gallium indium nitride Ga₂InN₃ [R3, #146]
functional: PBEsol
unit cell volume (hexagonal axes): 456.1 Å³
number of formula units Z: 6
volume per atom: 12.67 Å³

(Se₆)(Te₃Se₃) [R3, #146]
functional: r2SCAN+rVV10
volume of the conventional unit cell (hexagonal axes, Z = 3): 1048 Å³

MnPd2Au [Fm-3m]
functional: PBEsol
cell volume V: 245.0 Å³
number of formula units Z: 4

Ga₂₄NbB₇N₃₂ [P1, #1]
functional: HSE06
unit cell volume (64 atoms): 672.6 Å³

scandium cobalt silicide Sc₃Co₂Si₄ [C2/m, #12]
functional: r2SCAN
cell volume (18 atoms): 275.0 Å³

Heusler Co₂MnSb [Fm3̄m, #225]
functional: r2SCAN
unit-cell volume (16 atoms): 213.1 Å³

La₃Pd₃SbP₂ [P6₃mc, #186]
functional: r2SCAN
cell volume (Z = 2): 408.8 Å³

beryllium selenide [P4₂/mnm, #136]
functional: SCAN
conventional cell volume (Z = 4): 143.6 Å³
volume per atom: 17.96 Å³

hafnium zirconium tin sulfide Hf₂ZrSnS₈ [C2/m, #12]
functional: rVV10
cell volume V (Z = 2): 555.9 Å³

potassium hexafluorobismuthate [R3̄, #148]
functional: N12
volume of the unit cell (hexagonal axes, 24 atoms): 394.2 Å³

intermetallic YTiZr₆Cu₄ [I4mm, #107]
functional: PBEsol
unit cell volume: 449.5 Å³
number of atoms in the cell: 24

barium lutetium selenide BaLu₂Se₄ [Fd3̄m, #227]
functional: HSE06
cell volume (56 atoms): 1840 Å³

hexagonal lanthanum chloride
functional: PBE
unit-cell volume: 218.3 Å³
number of atoms in the cell: 8

barium mercury arsenide Ba₂HgAs₂ [Cmc2₁, #36]
functional: HSE06
unit cell volume: 652.8 Å³
number of formula units Z: 4

intermetallic CoPb₂ [I4/mcm, #140]
functional: LDA
unit cell volume: 234.9 Å³
number of atoms in the cell: 12

intermetallic TiCoPdZn [P4mm, #99]
functional: r2SCAN
unit-cell volume: 54.72 Å³
number of formula units Z: 1

Nb₂AsP [Imm2, #44]
functional: r2SCAN
cell volume: 134.2 Å³
number of formula units Z: 2

Cr₄OF₁₁ [P1, #1]
functional: r2SCAN+U
cell volume V (Z = 1): 182.7 Å³

HfTaNb4N6 [P-6m2]
functional: r2SCAN+SOC
unit-cell volume: 129.4 Å³
number of formula units Z: 1
volume per atom: 10.78 Å³

intermetallic MnFePtNi [Pmmm, #47]
functional: PET-OMat-S (machine-learned potential)
unit cell volume (Z = 1): 47.66 Å³
volume per atom: 11.91 Å³

Rb₂Na₂Cd₂Te₃Se [Pm, #6]
functional: SevenNet-0 (machine-learned potential)
volume of the conventional unit cell (10 atoms): 362.2 Å³
volume per atom: 36.22 Å³

ruthenium niobium oxide Ru₃Nb₅O₁₆ [P1, #1]
functional: r2SCAN
volume of the unit cell: 268.8 Å³
number of atoms in the cell: 24

boron nitride [F4̄3m, #216]
functional: LDA
volume of the conventional unit cell: 46.08 Å³
number of formula units Z: 4
volume per atom: 5.760 Å³

zirconium titanium tungsten carbide ZrTi₂WC₄ [C2/m, #12]
functional: HSE06
unit cell volume (16 atoms): 170.5 Å³